Compound	Space group	Functional	Remark	Result
intermetallic WCuAl	Imma	r²SCAN	-	unit cell volume 160.1 Å³; number of atoms in the cell 12
Se6SiW6Zn	P-6	PBE	-	unit cell volume 273.2 Å³; number of formula units Z 1
cobalt manganese sulfide CoMn2S4	C2/m	PBEsol	not the ground state	unit cell volume 181.9 Å³; number of formula units Z 2
intermetallic La6PtAg5	Cmmm	r²SCAN	-	unit cell volume 649.2 Å³; number of formula units Z 2
ordered LaInO2I1.5Br0.5	I4mm	HSE06+D3	-	unit cell volume (24 atoms) 581.6 Å³
protactinium arsenide PaAs	Fm-3m	PBEsol	-	unit cell volume 187.3 Å³; number of formula units Z 4; volume per atom 23.41 Å³
intermetallic BaTl4	I4/mmm	r²SCAN	-	unit cell volume 336.9 Å³; number of formula units Z 2
CrCo	Cm	r²SCAN	-	unit cell volume (Z = 6) 140.4 Å³
Al2SSe2	Cc	PET-OMAD-S+D3(BJ) (machine-learned potential)	-	unit cell volume 446.8 Å³; number of formula units Z 4; volume per atom 22.34 Å³
intermetallic Ti3MnRh2Al3	P-62m	r²SCAN	-	unit cell volume (Z = 1) 131.1 Å³
ordered Mg0.25Cd0.25Zn0.5Te	Pm	PET-OMAD-S (machine-learned potential)	-	unit cell volume (8 atoms) 246.6 Å³
CGa2Hf6N	Fm-3m	r²SCAN	-	unit cell volume 682.4 Å³; number of formula units Z 4
strontium calcium fluoride SrCa2F6	P-3m1	r²SCAN+rVV10	-	unit cell volume (Z = 1) 127.4 Å³
Al3BInN5	Cm	r²SCAN	-	unit cell volume (20 atoms) 205.4 Å³
Mg5Se4S	R-3m	r²SCAN+rVV10	-	unit cell volume (hexagonal axes, 30 atoms) 591.3 Å³; volume per atom 19.71 Å³
sodium iron oxide Na6FeO4	P63mc	PBE+U	-	unit cell volume 325.4 Å³; number of atoms in the cell 22
ordered Si0.5Ge0.5C	Pmn21	r²SCAN	-	unit cell volume 92.93 Å³; number of atoms in the cell 8; volume per atom 11.62 Å³
GaAlN2	R3m	PET-OMAD-S (machine-learned potential)	-	unit cell volume (hexagonal axes) 131.3 Å³; number of formula units Z 3
carbon diselenide	Pa-3	MACE-MPA-0+D3(BJ) (machine-learned potential)	-	unit cell volume (12 atoms) 352.3 Å³
MgZrSiO5	Cc	PBEsol	-	unit cell volume 392.5 Å³; number of atoms in the cell 32
KLa7Pt2Rh2Te6	P-3m1	r²SCAN+rVV10	-	unit cell volume 549.5 Å³; number of atoms in the cell 18; volume per atom 30.53 Å³
Ga4AlP3NSb	Cm	HSE06	-	unit cell volume (Z = 2) 392.0 Å³; volume per atom 19.60 Å³
Ba2Ag10S7	P1	r²SCAN	-	unit cell volume 413.6 Å³; number of atoms in the cell 19; volume per atom 21.77 Å³
hafnium tungsten oxide HfW3O8	P1	SevenNet-0 (machine-learned potential)	doubtful: it relaxed to a cell whose proportions differ from the given one's by over 8%	unit cell volume (12 atoms) 141.6 Å³